According to DFT (r2SCAN), cubic Mg$_{3}$Ir$_{2}$Ga (Fd-3m, #227) has a unit cell volume (96 atoms) of 1613 Å³.

According to DFT-PBEsol, InGa2AlP4 (P-42m) has a unit cell volume of 171.4 Å³ and a number of atoms in the cell of 8.

According to CHGNet 0.3.0 (machine-learned potential), TaP (I41md) has a unit cell volume of 127.8 Å³ and a number of atoms in the cell of 8.

At the DFT (LDA) level, hexagonal Ti$_{3}$ZnC (P6$_{3}$/mmc, #194) shows a unit cell volume (Z = 2) of 132.5 Å³.

According to DFT-PBEsol, cubic CsNa$_{2}$Bi (Fm-3m, #225) has a unit cell volume (Z = 4) of 536.3 Å³ and a volume per atom of 33.52 Å³.

At the MACE-MPA-0 (machine-learned potential) level, hexagonal WCoGe (P-62m, #189) shows a unit cell volume of 119.7 Å³ and a number of formula units Z of 3.

According to r²SCAN+rVV10, orthorhombic MoRh$_{2}$ (Cmcm, #63) has a unit cell volume of 168.7 Å³ and a number of formula units Z of 4.

According to DFT (r2SCAN), rhombohedral Mg$_{3}$Pb$_{5}$S$_{8}$ (R3m, #160) has a unit cell volume (hexagonal axes) of 1418 Å³ and a number of formula units Z of 3.